Computed values

Crystal  Space group  Functional  ħω_p [eV]  Square root of the mean-square Fermi velocity [×10⁵ m/s]  Product of resistivity and mean free path [×10⁻¹⁶ Ω m²]  ωp,min [eV]  Largest principal plasma frequency [eV]  ρ × λ (best axis) [×10⁻¹⁶ Ω m²]
Ag5Sn2Se7  C2  r2SCAN+rVV10  1.62  2.47  50.0  1.24  1.87  37.1
Hf2Ni3Cu2  C2/m  r²SCAN  3.64  3.19  13.0  2.81  4.03  10.7
SrSn2  P63mc  r²SCAN  1.18  4.95  191  1.00  1.26  169
TaNb4Pt  P21/m  r²SCAN  4.53  4.15  10.8  4.23  4.86  9.35